Simulation summary

Calculations on Mg₃RuO₆ (R-3) with r2SCAN yield a unit cell volume (hexagonal axes) of 640.8 Å³, a number of atoms in the cell of 60 and a volume per atom of 10.68 Å³.
With r2SCAN, we obtain for Sc13Sn2 (P-1) a unit cell volume (15 atoms) of 363.6 Å³.
With PET-OMat-S (machine-learned potential), we obtain for WP (P6₃/mmc) a unit cell volume of 58.45 Å³ and a number of formula units Z of 2.
With r2SCAN, we obtain for Ti₄Co₇Si₄ (P-4m2) a unit cell volume of 181.5 Å³ and a number of atoms in the cell of 15.
Calculations on YPSe₃S (P-1) with r²SCAN+rVV10 yield a unit cell volume of 309.8 Å³ and a number of formula units Z of 2.
Calculations on Rb₂In₂(Te₄O₁₀)(TeO₃)₂ (P-1) with rVV10 yield a unit cell volume (Z = 1) of 460.2 Å³.
Calculations on SrRuO₃ (I4/mcm) with HSE06 yield a unit cell volume (Z = 4) of 238.9 Å³ and a volume per atom of 11.95 Å³.
Calculations on Nb₂MoPt (P4/mmm) with OFR2 yield a unit cell volume of 65.81 Å³ and a number of atoms in the cell of 4.
Calculations on UPt₂Sn (P6₃/mmc) with PBEsol yield a unit cell volume (Z = 2) of 168.7 Å³.
Calculations on CaCd₂Sb₂ (P-3m1) with PET-OMAD-S (machine-learned potential) yield a unit cell volume (Z = 1) of 139.1 Å³ and a volume per atom of 27.83 Å³.
With PBE, we obtain for Ge₃SSeTe (Cm) a unit cell volume (Z = 2) of 297.3 Å³.
With PBEsol, we obtain for GaAlS₂ (I4/mcm) a unit cell volume of 317.3 Å³, a number of formula units Z of 4 and a volume per atom of 19.83 Å³.
With PBEsol, we obtain for Zr₅Zn (P-62m) a unit cell volume (Z = 1) of 125.6 Å³.
With MACE-MPA-0 (machine-learned potential), we obtain for LiHP₂O₆ (R32) a unit cell volume (hexagonal axes) of 210.4 Å³ and a number of formula units Z of 3.
Calculations on Cu₅Au₅Al₂ (C2/m) with r2SCAN yield a unit cell volume (Z = 2) of 348.7 Å³.
Calculations on MnN (I4/mmm) with MACE-MPA-0 (machine-learned potential) yield a unit cell volume of 36.37 Å³ and a number of formula units Z of 2.
Calculations on Li₂VI₃F (Immm) with r2SCAN yield a unit cell volume (14 atoms) of 374.5 Å³.
Calculations on Sc₂MoS (R-3m) with PBEsol yield a unit cell volume (hexagonal axes) of 214.0 Å³, a number of atoms in the cell of 12 and a volume per atom of 17.84 Å³.
Calculations on Pb3Bi(PO4)3 (Cc) with LDA yield a unit cell volume of 1075 Å³, a number of formula units Z of 4 and a volume per atom of 14.15 Å³.
Calculations on Pd₂PtAl (P4/mmm) with LDA yield a unit cell volume of 55.51 Å³, a number of atoms in the cell of 4 and a volume per atom of 13.88 Å³.
Calculations on MgZn₂Be₂Te₅ (C2) with r²SCAN+rVV10 yield a unit cell volume of 532.0 Å³ and a number of formula units Z of 2.
With PBE, we obtain for Al₃GaO₆ (R-3) a unit cell volume (hexagonal axes) of 288.0 Å³, a number of atoms in the cell of 30 and a volume per atom of 9.600 Å³.
With revPBE, we obtain for ScAlPAs (Pmm2) a unit cell volume of 100.9 Å³, a number of formula units Z of 1 and a volume per atom of 25.22 Å³.
Calculations on ScHfW₂B₆ (Amm2) with r2SCAN yield a unit cell volume (20 atoms) of 199.4 Å³.
With r2SCAN, we obtain for orthorhombic perovskite NaOsO₃ a unit cell volume of 214.9 Å³ and a number of atoms in the cell of 20.
With r2SCAN, we obtain for TlZrS2 (P63/mmc) a unit cell volume (Z = 2) of 209.0 Å³.
With HSE06, we obtain for LuTiNbO₆ (R3) a unit cell volume (hexagonal axes, 27 atoms) of 339.7 Å³ and a volume per atom of 12.58 Å³.
Calculations on Ba₂Ni₃Ir₅ (P6/mmm) with r2SCAN yield a unit cell volume of 209.7 Å³ and a number of formula units Z of 1.
With PBE, we obtain for Ta₂MoN₃ (P-6m2) a unit cell volume of 64.45 Å³ and a number of formula units Z of 1.
Calculations on Tl₄Bi₂S₅ (Pnma) with r²SCAN+rVV10 yield a unit cell volume (Z = 4) of 1197 Å³ and a volume per atom of 27.20 Å³.
Calculations on K₂MgCdP₂ (P-4m2) with WC yield a unit cell volume of 148.0 Å³ and a number of formula units Z of 1.
With rigid-ion Morse (force field), we obtain for ZrGeSi2O8 (C2/m) a unit cell volume (24 atoms) of 231.4 Å³.